Simulation summary

Q: What does rVV10 give for BiSb3P4O4 (space group P1)?
A: The volume of the conventional unit cell (Z = 1) is 257.9 Å³ and the volume per atom is 21.49 Å³.

Q: What does BLYP+D3 give for Cs2Mg2Br3I3 (space group P-6m2, #187)?
A: The unit cell volume is 396.9 Å³ and the number of formula units Z is 1.

Task: estimate the SevenNet-l3i5 (machine-learned potential) result for Li3AcSb2 (space group P-3m1, #164).
Answer: volume of the unit cell (Z = 1) 149.4 Å³ and volume per atom 24.90 Å³

Q: What does SevenNet-0 (machine-learned potential) give for CoNiGe2Si2 (space group R-3m)?
A: The unit cell volume (hexagonal axes, Z = 3) is 255.4 Å³ and the volume per atom is 14.19 Å³.

Q: What does r²SCAN give for Pb2SSe (space group P4/mmm, #123)?
A: The cell volume V is 112.4 Å³ and the number of formula units Z is 1.

Task: estimate the r²SCAN result for Mn2N (space group P4/nmm, #129).
Answer: unit cell volume (Z = 2) 67.32 Å³ and volume per atom 11.22 Å³

Task: estimate the HISS result for Cd3ZnS3Te (space group Pm, #6).
Answer: unit cell volume 206.5 Å³ and number of formula units Z 1

Task: estimate the rev-vdW-DF2 result for AuAlS2 (space group Pccm, #49).
Answer: unit cell volume (8 atoms) 176.9 Å³ and volume per atom 22.11 Å³

Task: estimate the HSE03 result for BaNi (space group P63/mmc, #194).
Answer: unit cell volume 109.7 Å³ and number of formula units Z 2

Q: What does optB86b-vdW give for Ti2CTe2 (space group R-3m)?
A: The unit-cell volume (hexagonal axes, Z = 3) is 285.2 Å³ and the volume per atom is 19.01 Å³.

Q: What does r²SCAN give for HfZrNb2Ge2 (space group I4mm)?
A: The unit-cell volume is 221.0 Å³ and the number of atoms in the cell is 12.

Q: What does PBEsol give for Ba3HfTi2O9 (space group P-3m1)?
A: The unit cell volume is 196.4 Å³ and the number of formula units Z is 1.

Task: estimate the MS2 result for δ-WN (space group P-6m2).
Answer: cell volume V (2 atoms) 20.12 Å³

Q: What does r2SCAN+rVV10 give for Cs2IrCl4F2 (space group C2/m, #12)?
A: The unit cell volume (Z = 2) is 461.9 Å³.

Q: What does PBE give for HfCu2Al (space group P4mm, #99)?
A: The conventional cell volume (4 atoms) is 60.78 Å³ and the volume per atom is 15.20 Å³.

Q: What does r²SCAN give for CaScAlSiO6 (space group C2)?
A: The conventional cell volume is 468.0 Å³ and the number of formula units Z is 4.